Calculated properties

According to vdW-DF-C09, Mg6MnO8 (Fm-3m) (remark: doubtful) has a direction-averaged hole mass mh (harmonic mean) of 5.518 m0.
At the MN15-L level, SrTlO6Cl (P312) (remark: doubtful) shows a direction-averaged hole mass mh (harmonic mean) of 6.529 m0.
At the HLE16 level, In2H2O2SeS (Pm) (remark: doubtful) shows a direction-averaged hole mass mh (harmonic mean) of 0.778 m0.
At the r2SCAN+D3(BJ) level, C6H12Se2 (P-1) (at 1 GPa) (remark: doubtful) shows a direction-averaged hole mass mh (harmonic mean) of 3.553 m0.
According to r2SCAN+D3(BJ), C7H7ClO4 (P-1) (+1.5% biaxial strain parallel to (010)) (remark: doubtful) has a direction-averaged hole mass mh (harmonic mean) of 5.361 m0.
At the r²SCAN level, Mg4Te2SSe (Pmm2) (remark: doubtful) shows a direction-averaged hole mass mh (harmonic mean) of 0.723 m0.
According to r²SCAN, SrCa2PbTe3Se (Pm) (remark: doubtful) has a direction-averaged hole mass mh (harmonic mean) of 0.632 m0.
According to r²SCAN, SrYLiSe3 (Cmcm) has a direction-averaged hole mass mh (harmonic mean) of 0.532 m0.
According to r2SCAN+D3(BJ), C7H6Cl4N2O2 (Cc) (at 8 GPa) (remark: doubtful: two programs disagree under rVV10) has a direction-averaged hole mass mh (harmonic mean) of 4.695 m0.
At the r²SCAN level, TiMnIrGe (F-43m) shows a direction-averaged hole mass mh (harmonic mean) of 0.338 m0.
At the DFT-LDA level, LiMgAgTe2 (I-4m2) shows a direction-averaged hole mass mh (harmonic mean) of 0.456 m0.
According to r2SCAN+rVV10, HfSiGe2O8 (Pmmm) has a direction-averaged hole mass mh (harmonic mean) of 1.796 m0.
According to mTASK, Mg3BeH4F4 (C2) (remark: doubtful) has a direction-averaged hole mass mh (harmonic mean) of 4.540 m0.
At the PBEsol+D3 level, CN2OS2 (P2_12_12_1) (remark: doubtful: it relaxed to a cell whose proportions differ from the given one's by over 8%) shows a direction-averaged hole mass mh (harmonic mean) of 4.103 m0.
In the lab, unstrained TiO2 (anatase, I41/amd) shows a hole mass of 0.8 m_e. According to GGA-PBEsol, anatase titanium dioxide (+1.5% shear deformation between [001] and [110]) (remark: doubtful) has a direction-averaged hole mass mh (harmonic mean) of 1.409 m0.